DFT results

compound & symmetry & theory & remark & result \\
\hline
CuSn₂CdO₄ & P4mm & rev-vdW-DF2 & - & cell volume V (8 atoms) 130.7 Å³ \\
divanadium trioxide & C2/c & r2SCANh & - & cell volume V (Z = 4) 200.4 Å³ \\
Zr6AlGaP & P-6 & GGA-PBEsol & - & cell volume V 176.8 Å³; number of atoms in the cell 9 \\
AlSc₃Y₃N₇ & R3m & LDA & - & cell volume V (hexagonal axes) 497.5 Å³; number of formula units Z 3 \\
CdZnSSe & P3m1 & CHGNet 0.3.0 (machine-learned potential) & - & cell volume V (4 atoms) 99.64 Å³ \\
BiCe₂O₂ & I4/mmm & PET-OMat-S (machine-learned potential) & - & cell volume V (Z = 2) 213.2 Å³ \\
Zn₇CdO₈ & P3m1 & HSE & - & cell volume V 200.7 Å³; number of formula units Z 1; volume per atom 12.54 Å³ \\
Sc3CoRu3In & R-3m & r²SCAN & - & cell volume V (hexagonal axes) 387.6 Å³; number of formula units Z 3; volume per atom 16.15 Å³ \\
KNS3 & R3m & r²SCAN & - & cell volume V (hexagonal axes) 362.6 Å³; number of formula units Z 3; volume per atom 24.18 Å³ \\
Ni₃Sb & I4/mmm & PET-OMat-S (machine-learned potential) & - & cell volume V (8 atoms) 103.1 Å³ \\
Ni₂PtCoSi₄ & P2₁/m & SevenNet-0 (machine-learned potential) & - & cell volume V 206.0 Å³; number of formula units Z 2 \\
Cu₄CsSe₃ & P4/mmm & GGA-PBEsol & - & cell volume V (Z = 1) 161.3 Å³ \\
AgAsS₂ & Cm & GGA-PBE & - & cell volume V 169.0 Å³; number of atoms in the cell 8 \\
AgTa₃ & Pm-3n & SevenNet-0 (machine-learned potential) & - & cell volume V 146.2 Å³; number of atoms in the cell 8 \\
Pb2Si3C3 & Pm & HSE & - & cell volume V (Z = 1) 128.9 Å³ \\
NiPdCo₂ & P-6m2 & MACE-MPA-0 (machine-learned potential) & - & cell volume V (Z = 1) 49.12 Å³; volume per atom 12.28 Å³ \\
MnScGe & P4/nmm & GGA-PBEsol & - & cell volume V 96.32 Å³; number of atoms in the cell 6 \\
BaPtZnIn2 & P4/nmm & r²SCAN & - & cell volume V 250.6 Å³; number of formula units Z 2 \\
WTaO₅ & C2/c & r2SCAN+U & - & cell volume V (Z = 4) 340.5 Å³ \\
Al₇BiGe₈O₂₈ & P1 & HSE & - & cell volume V 516.1 Å³; number of formula units Z 1; volume per atom 11.73 Å³ \\
Cu₃SiO₄ & P4/n & r2SCANh & - & cell volume V 189.3 Å³; number of formula units Z 2 \\
Mn₃WB₄ & Amm2 & r²SCAN & - & cell volume V (Z = 2) 145.9 Å³ \\
ZnCd₂S₂Se & I-4m2 & Stillinger-Weber (force field) & - & cell volume V (Z = 2) 286.2 Å³ \\
wurtzite cadmium(II) selenide & P6₃mc & PW91 & - & cell volume V (4 atoms) 119.2 Å³; volume per atom 29.80 Å³ \\
B2 MgLa & - & r²SCAN & - & cell volume V (Z = 1) 62.73 Å³; volume per atom 31.36 Å³ \\
disilver selenide & Pn-3m & r²SCAN & - & cell volume V 179.9 Å³; number of atoms in the cell 6 \\
NiPdGe₂ & Pmn2₁ & GGA-PBE & - & cell volume V 123.4 Å³; number of formula units Z 2; volume per atom 15.43 Å³ \\
Hf₄CN₃ & R-3m & r²SCAN & - & cell volume V (hexagonal axes, Z = 3) 283.9 Å³ \\
C₁₀H₄Cl₂N₄Te₄ & P2₁/c & HSE06+D3 & - & cell volume V 786.1 Å³; number of atoms in the cell 48 \\
ordered Ba₀.₇₅Sr₀.₂₅O & Cmmm & r²SCAN & - & cell volume V 324.2 Å³; number of atoms in the cell 16 \\
nickel trialuminide & P-6m2 & EAM (force field) & doubtful: it relaxed to a cell whose proportions differ from the given one's by over 8% & cell volume V (Z = 1) 61.46 Å³ \\
silicon(IV) fluoride & P4₂/nmc & r2SCAN+rVV10 & - & cell volume V (10 atoms) 131.3 Å³; volume per atom 13.13 Å³ \\